With DFT-r2SCAN, we obtain for Na3Li2NpO6 (C2/m) a neptunium 6d occupation number per atom of 1.8, a VBM-referenced center of mass of the occupied Np 6d partial DOS of -3.22 eV, a neptunium 5f occupation number per atom of 3.5, a VBM-referenced center of mass of the occupied Np 5f partial DOS of -1.87 eV, an oxygen 2p occupation number per atom of 4.8 and a VBM-referenced center of mass of the occupied O 2p partial DOS of -1.80 eV.
Calculations on the Ta-Rh-Pd compound TaRhPd6 (I4/mmm) with DFT-r2SCAN yield a tantalum 5d occupation number per atom of 3.6, a mean energy of the filled tantalum 5d states measured from the Fermi level of -3.56 eV, a rhodium 4d occupation number per atom of 8.3, a mean energy of the filled rhodium 4d states measured from the Fermi level of -2.87 eV, a palladium 4d occupation number per atom of 9.3 and a mean energy of the filled palladium 4d states measured from the Fermi level of -2.93 eV.
With DFT-r2SCAN, we obtain for YPdSn (P-62m) a tin 5p occupation number per atom of 3.0 and a mean energy of the filled tin 5p states measured from the Fermi level of -2.51 eV.
Calculations on CaHfTi2O7 (calcium hafnium titanium oxide) (P-1) with DFT-r2SCAN yield a hafnium 5d occupation number per atom of 1.6, a VBM-referenced center of mass of the occupied Hf 5d partial DOS of -3.01 eV, a titanium 3d occupation number per atom of 1.9, a VBM-referenced center of mass of the occupied Ti 3d partial DOS of -3.11 eV, an oxygen 2p occupation number per atom of 5.0 and a VBM-referenced center of mass of the occupied O 2p partial DOS of -2.14 eV.
Calculations on the Zr-Ir-Pd compound Zr2IrPd (Amm2) with DFT-r2SCAN yield a zirconium 4d occupation number per atom of 3.0, a mean energy of the filled zirconium 4d states measured from the Fermi level of -2.54 eV, an iridium 5d occupation number per atom of 8.0, a mean energy of the filled iridium 5d states measured from the Fermi level of -3.07 eV, a palladium 4d occupation number per atom of 9.2 and a mean energy of the filled palladium 4d states measured from the Fermi level of -3.96 eV.
With r2SCAN+U, we obtain for MgMnTi(PO4)3 (Cc) an oxygen 2p occupation number per atom of 5.1 and a VBM-referenced center of mass of the occupied O 2p partial DOS of -4.06 eV.
With r2SCAN+rVV10, we obtain for the Ca-Sn-Bi compound CaSn2Bi (P4/mmm) a tin 5s occupation number per atom of 1.7, a mean energy of the filled tin 5s states measured from the Fermi level of -6.86 eV, a tin 5p occupation number per atom of 2.7, a mean energy of the filled tin 5p states measured from the Fermi level of -2.86 eV, a bismuth 6s occupation number per atom of 1.9 and a mean energy of the filled bismuth 6s states measured from the Fermi level of -11.07 eV.
With DFT-r2SCAN, we obtain for Ag3SbCl2F6 (C2/m) a chlorine 3p occupation number per atom of 5.5, a VBM-referenced center of mass of the occupied Cl 3p partial DOS of -2.92 eV, a fluorine 2p occupation number per atom of 5.6 and a VBM-referenced center of mass of the occupied F 2p partial DOS of -5.06 eV.
With DFT-r2SCAN, we obtain for Rb2CaCeO4 (rubidium calcium cerium oxide) (P2/m) an oxygen 2p occupation number per atom of 5.0 and a VBM-referenced center of mass of the occupied O 2p partial DOS of -1.20 eV.
Calculations on C6H6N9Na3O3 (P-62c) with r2SCAN+rVV10 yield a hydrogen 1s occupation number per atom of 0.4 and a VBM-referenced center of mass of the occupied H 1s partial DOS of -7.08 eV.
With DFT-r2SCAN, we obtain for Ca2PtSi2 (calcium platinum silicide) (P4/mbm) a platinum 5d occupation number per atom of 9.1, a mean energy of the filled platinum 5d states measured from the Fermi level of -3.88 eV, a silicon 3p occupation number per atom of 3.5 and a mean energy of the filled silicon 3p states measured from the Fermi level of -2.96 eV.
With DFT-r2SCAN, we obtain for the La-Mg-Ag compound La2MgAg (P4/mmm) a lanthanum 5d occupation number per atom of 2.5, a mean energy of the filled lanthanum 5d states measured from the Fermi level of -1.29 eV, a lanthanum 4f occupation number per atom of 0.1, a mean energy of the filled lanthanum 4f states measured from the Fermi level of -0.94 eV, a silver 4d occupation number per atom of 9.7 and a mean energy of the filled silver 4d states measured from the Fermi level of -4.99 eV.